DFT results

- tetragonal AgInTe₂ (silver indium telluride) (I4̄2d), (001) facet, outermost layer a half-occupied layer of Te, subsurface AgIn, from the bulk band edges: r2SCAN+rVV10 CBM depth below vacuum 4.09 eV
- HfZrMoN3 (P-6m2): r2SCAN calculated band gap 0.00 eV
- monoclinic Nb₂Se₃ (niobium selenide) (P2₁/m): r2SCAN K_0 71 GPa
- KNiPS4 (P42/mnm): HSE06 calculated band gap 2.93 eV
- triclinic CsZnBP₂O₈ (P1̄), temperature: 300 K: r2SCAN κ_L 1.1 W/m·K, phonon thermal conductivity of the isotopically pure crystal 1.1 W/m·K, volumetric heat capacity at constant volume 1.80 MJ/(m³ K)
- orthorhombic intermetallic Pt₂NiAl₃ (Ibam): TM calculated band gap 0.00 eV
- cubic KNpB₁₂ (potassium neptunium boride) (Fm3̄m), Np-237 Mossbauer data: r2SCAN Np Mössbauer isomer shift with respect to NpAl₂ 35 mm/s
- tetragonal Y₂Co₃IrP₄ (yttrium cobalt iridium phosphide) (P4̄m2): r2SCAN K_0 172 GPa
- orthorhombic Ag₂Se (silver selenide) (Pnma), hole-type charge carriers: r2SCAN + SOC (remark: The undoped crystal's own electrons and holes change the coefficient by 10 μV/K or more up to 10¹⁹ per cm³ at 300 K, up to 10²⁰ at 600 K and up to 10²⁰ at 900 K, and the second set's often at heavier doping and lower temperature too. Those values hang on the gap, and on giving electrons and holes the same relaxation time. r2SCAN usually makes a gap too narrow. HSE06 gives these bands a gap of 0.28 eV) thermopower at 600 K for a doping level of 1e+18 cm⁻³ 23 uV/K, thermopower at 600 K for a doping level of 1e+19 cm⁻³ 47 uV/K, thermopower at 600 K for a doping level of 1e+20 cm⁻³ 189 uV/K, thermopower at 600 K for a doping level of 1e+21 cm⁻³ 116 uV/K
- orthorhombic TaNiGe (tantalum nickel germanide) (Pnma): r2SCAN calculated band gap 0.00 eV
- orthorhombic CO₂ (Cmce): r2SCAN+rVV10 average electron effective mass 0.71 m_e
- triclinic Sc(NO₃)₃·5H₂O (P1̄): r2SCAN+rVV10 calculated min. direct gap 3.85 eV
- Y8C3Te2 (P-1): r2SCAN mean Y Bader volume 22.2 Å^3, mean C Bader volume 22.1 Å^3, mean Te Bader volume 45.6 Å^3
- Sr3Fe2IrO9 (P-3m1): r2SCAN+U average Bader charge of Sr 1.65 e, average Bader charge of Fe 1.91 e, average Bader charge of Ir 2.25 e, average Bader charge of O -1.22 e
- orthorhombic intermetallic ScAg₂Au (Pmmn): r2SCAN resistivity–mean free path product along the worst axis 24.3 ×10⁻¹⁶ Ω m²
- La6CoPtIn2 (P-1): r2SCAN E_f -0.49 eV/atom
- tetragonal ordered Sn₀.₅Ge₀.₂₅Si₀.₂₅ (I4̄2d), temperature: 600 K: r2SCAN frequency at 50% cumulative lattice thermal conductivity for 100 nm grains 56 cm-1, frequency at 90% cumulative lattice thermal conductivity for 100 nm grains 118 cm-1
- orthorhombic intermetallic Ca₅Mg₂In (Pbam): r2SCAN In quadrupolar coupling magnitude 127 MHz, highest NQR transition frequency for In 21.1 MHz
- monoclinic BaPbBe₂F₈ (barium lead beryllium fluoride) (C2/m): r2SCAN energy offset between the first and second valence bands 0.91 eV
- tetragonal PdS (palladium sulfide) (P4₂/mmc): r2SCAN fraction of incident sunlight absorbed by an opaque specimen 57 %, T_lum (film thickness 10 nm) 23 %, hyperbolic window width 0.00 eV, mean imaginary part of the interband dielectric function from 800 to 2500 nm 3.0
- monoclinic intermetallic PtRhCu₁₀ (C2/m): HSE06 E_f -0.06 eV/atom
- cubic Dy₃Rh₄Ge₁₃ (dysprosium rhodium germanide) (Pm3̄n): r2SCAN shortest Rh–Ge distance 2.48 Å, minimum Ge–Ge interatomic distance 2.62 Å, shortest Dy–Ge distance 3.11 Å
- hexagonal La₃ZnAlS₇ (lanthanum zinc aluminum sulfide) (P6₃), (0001) facet, outermost layer S (out of 4 S), subsurface 3 La, from the bulk band edges: HSE06 surface IP 5.59 eV
- monoclinic intermetallic Pd₅Au₆ (C2/m), point defect Pt(Pd) (next to 6 Au and 6 Pd), substituted fraction x = 1/15: r2SCAN+SOC electronic density of states near the Fermi level (within about 0.4 eV) 0.702 states/eV per atom